Compound & Symmetry & Functional & Result \\
\hline
CrRb2Se3 & Cmcm, orthorhombic & r2SCAN+rVV10 & hull distance 76 meV atom⁻¹; atomization energy per atom 3.29 eV per atom; electronic density of states at the Fermi level N(EF) 0.39 per eV per atom; bare electronic specific heat coefficient γ 5.46 mJ/(mol K²); theoretical density 4.21 g/cm^3 \\
La2O5Sn2 & P2_1/m, monoclinic & PET-MAD, harmonic, at constant volume, on a structure that the potential relaxed and DFT didn't & harmonic heat capacity at 298 K by a learned potential 193.5 J/(mol K) \\
Fe2O9PdSr3 & P-3m1, trigonal & r2SCAN+U & hull distance 35 meV atom⁻¹; electronic density of states at the Fermi level N(EF) 0.30 per eV per atom; bare electronic specific heat coefficient γ 10.5 mJ/(mol K²); theoretical density 5.91 g/cm^3 \\
IrNb2Ti & Ama2, orthorhombic & DFT-r2SCAN & hull distance 0.0 meV atom⁻¹; atomization energy per atom 6.73 eV per atom; electronic density of states at the Fermi level N(EF) 0.71 per eV per atom; bare electronic specific heat coefficient γ 6.72 mJ/(mol K²); theoretical density 10.7 g/cm^3; ΔHf (incl. SOC) -0.569 eV per atom \\